Calculated properties

With r2SCAN, we obtain for Hf$_{3}$Mo$_{2}$Ga$_{3}$H (P6$_{3}$/mcm) a magnetic moment per formula unit of 0.00 μB.
Calculations on BaMg$_{7}$Zn$_{4}$O$_{12}$ (P3m1) with r2SCANh yield a magnetic moment per formula unit of 0.00 μB.